- PdTaNbS₆ (Cm): PBE+D3(BJ) volume of the unit cell (18 atoms) 334.0 Å³, volume per atom 18.55 Å³
- full-Heusler Co₂ZrGa (Fm-3m): CHGNet 0.3.0 (machine-learned potential) volume of the unit cell (Z = 4) 224.0 Å³
- Y₂NaAgS₄ (Pm): DFT (PBEsol) unit cell volume 181.6 Å³, number of formula units Z 1
- Rh2CoGe (I4/mmm): vdW-DF2 cell volume 116.7 Å³, number of atoms in the cell 8, volume per atom 14.58 Å³
- AlB2-type uranium diboride: r2SCAN meta-GGA unit cell volume (3 atoms) 33.42 Å³, volume per atom 11.14 Å³
- InAlAsSb (R3m): DFT (PBE) unit-cell volume (hexagonal axes) 358.1 Å³, number of formula units Z 3
- CuCdSn₂O₆ (R3): SevenNet-0 (machine-learned potential) unit-cell volume (hexagonal axes, 30 atoms) 378.2 Å³
- C₈H₂₁NO₄S (P-1): SevenNet-l3i5+D3(BJ) (machine-learned potential) (remark: doubtful: the cell isn't fully relaxed) volume of the unit cell 561.6 Å³, number of formula units Z 2, volume per atom 8.023 Å³
- TiPb₂S₆ (P-3m1): PBE+D3(BJ) conventional cell volume (9 atoms) 197.3 Å³
- ZnSnAsP (I212121): r2SCAN+rVV10 unit cell volume (16 atoms) 377.9 Å³
- Ta₂WO₈ (Cm): DFT (PBEsol) conventional cell volume (22 atoms) 307.6 Å³
- WMoRuCo (Pmmm): PET-OMat-S (machine-learned potential) unit cell volume (4 atoms) 56.00 Å³
- BaSrIn₂Al₂Te₈ (P422): r2SCAN meta-GGA unit cell volume 518.1 Å³, number of formula units Z 1
- wurtzite AgBr (P63mc): GFN1-xTB (tight binding) volume of the conventional unit cell 126.5 Å³, number of atoms in the cell 4
- NbMoCN (P3m1): SevenNet-l3i5 (machine-learned potential) cell volume 44.22 Å³, number of formula units Z 1, volume per atom 11.06 Å³
- CrSiSe3 (R-3): r2SCAN+rVV10 unit cell volume (hexagonal axes, Z = 6) 661.8 Å³, volume per atom 22.06 Å³
- InAl4As4Sb (Cm): MACE-MPA-0+D3(BJ) (machine-learned potential) cell volume (20 atoms) 496.9 Å³
- Mg3Al2Si3O12 (Ia-3d): SCAN volume of the unit cell 1488 Å³, number of formula units Z 8
- Pt₂Cu (I4/mmm): DFT (PBEsol) conventional cell volume (6 atoms) 83.06 Å³
- Sn₂PbTe₃ (P6₃22): PET-OMat-S (machine-learned potential) cell volume V (12 atoms) 412.6 Å³
- HfCrAlC (P6₃mc): DFT (PBE) conventional cell volume (8 atoms) 110.8 Å³
- LiCoRhO4 (Imma): r2SCAN meta-GGA volume of the unit cell (28 atoms) 278.0 Å³, volume per atom 9.930 Å³
- SnSe (F-43m): rev-vdW-DF2 volume of the conventional unit cell 304.5 Å³, number of atoms in the cell 8
- CrVSe₄ (P-6m2): r2SCAN+rVV10 volume of the unit cell 122.6 Å³, number of atoms in the cell 6, volume per atom 20.43 Å³
- Hf₅BN₃ (R3m): r2SCAN meta-GGA unit-cell volume (hexagonal axes) 361.5 Å³, number of formula units Z 3, volume per atom 13.39 Å³
- CoGa₂Al₆ (P-62m): r2SCAN meta-GGA unit cell volume 140.2 Å³, number of formula units Z 1, volume per atom 15.58 Å³
- ordered PbSe₀.₅S₀.₅ (P4/mmm): r2SCAN meta-GGA unit cell volume 112.4 Å³, number of atoms in the cell 4, volume per atom 28.10 Å³
- Hg7Al (Fm-3m): PET-OMat-S (machine-learned potential) unit cell volume (Z = 4) 836.7 Å³
- Na11HgMo4F22 (P-1): r2SCAN+U volume of the conventional unit cell 546.1 Å³, number of formula units Z 1
- Ba₃CaTa₄Ir₄ (I4mm): r2SCAN meta-GGA cell volume 642.6 Å³, number of formula units Z 2
- Hf₃NbN₄ (C2/m): MACE-MPA-0 (machine-learned potential) volume of the unit cell 184.1 Å³, number of formula units Z 2
- Pb2ZrTiO6 (P4mm): r2SCAN meta-GGA unit-cell volume (10 atoms) 135.8 Å³